Q: What does MACE-MPA-0 (machine-learned potential) give for Sr2RhMnN (space group P4/mmm)?
A: The cell volume V (5 atoms) is 115.5 Å³.

Task: estimate the r2SCAN meta-GGA result for InAl3N2P2 (space group P3m1, No. 156).
Answer: cell volume V 129.0 Å³ and number of atoms in the cell 8

Q: What does PET-OMAD-S (machine-learned potential) give for Zr4MoN4 (space group I4/m, No. 87)?
A: The cell volume V is 224.0 Å³ and the number of atoms in the cell is 18.

Task: estimate the r2SCAN meta-GGA result for RbZnAlP2 (space group Cccm, No. 66).
Answer: cell volume V (Z = 4) 461.4 Å³

Task: estimate the HSE06 hybrid DFT result for rhombohedral SbI3 (space group R-3).
Answer: cell volume V (hexagonal axes) 1182 Å³ and number of formula units Z 6

Task: estimate the PBEsol+D3(BJ) result for Cd2ZnSeTeS (space group Cc).
Answer: cell volume V 615.1 Å³ and number of formula units Z 4

Task: estimate the PET-OMat-S (machine-learned potential) result for Ba4Pd4Li3CdZn4 (space group R3m, No. 160).
Answer: cell volume V (hexagonal axes) 1238 Å³, number of formula units Z 3 and volume per atom 25.78 Å³

Task: estimate the PET-OMat-S (machine-learned potential) result for K2WBr3Cl3 (space group Fmm2, No. 42).
Answer: cell volume V 1123 Å³ and number of formula units Z 4

Q: What does r2SCAN meta-GGA give for RbCdInIBr5 (space group P1, No. 1)?
A: The cell volume V (Z = 1) is 344.0 Å³ and the volume per atom is 38.22 Å³.

Task: estimate the HSE06 hybrid DFT result for Mg6SnO8 (space group Fm-3m, No. 225).
Answer: cell volume V (Z = 4) 620.2 Å³ and volume per atom 10.34 Å³

Q: What does DFT-LDA give for Cs2Ge2Cl3Br3 (space group Cm)?
A: The cell volume V is 586.7 Å³, the number of atoms in the cell is 20 and the volume per atom is 29.33 Å³.

Q: What does HSE06 hybrid DFT give for CrP2O7 (space group P21, No. 4)?
A: The cell volume V is 247.8 Å³ and the number of formula units Z is 2.

Task: estimate the r²SCAN+rVV10 result for Fr3H2F (space group Immm, No. 71).
Answer: cell volume V 370.7 Å³ and number of atoms in the cell 12

Q: What does r²SCAN+rVV10 give for InAsSe3 (space group C2/m, No. 12)?
A: The cell volume V is 586.8 Å³, the number of atoms in the cell is 20 and the volume per atom is 29.34 Å³.

Q: What does PET-OMat-S (machine-learned potential) give for Ru5NiAl6 (space group Cmmm, No. 65)?
A: The cell volume V is 319.7 Å³ and the number of atoms in the cell is 24.

Q: What does DFT (PBEsol) give for Al2Se3 (space group I41md, No. 109)?
A: The cell volume V is 543.8 Å³ and the number of atoms in the cell is 20.

Task: estimate the PET-OMat-S (machine-learned potential) result for CoSi2 (space group I4/mcm, No. 140).
Answer: cell volume V (Z = 4) 146.2 Å³

Q: What does OFR2 give for Ni2CuIn (space group P4/mmm, No. 123)?
A: The cell volume V (Z = 1) is 51.10 Å³ and the volume per atom is 12.78 Å³.

Task: estimate the PBEsol+SOC result for rock-salt GeS.
Answer: cell volume V (Z = 4) 152.6 Å³

Q: What does HSE06 hybrid DFT give for Ba2Au3P3 (space group Immm)?
A: The cell volume V (Z = 4) is 729.9 Å³.

Task: estimate the r2SCAN meta-GGA result for KLiCdO2 (space group P3m1).
Answer: cell volume V 72.90 Å³ and number of formula units Z 1

Task: estimate the HSE06+D3(BJ) result for AuInTe2 (space group P1, No. 1).
Answer: cell volume V (8 atoms) 226.3 Å³ and volume per atom 28.29 Å³

Q: What does DFT (PBEsol) give for Mn3Co4Si (space group I4/mmm, No. 139)?
A: The cell volume V (16 atoms) is 174.9 Å³.

Task: estimate the PET-OMAD-S (machine-learned potential) result for CaRh3Ge2 (space group P6/mmm, No. 191).
Answer: cell volume V 100.4 Å³ and number of formula units Z 1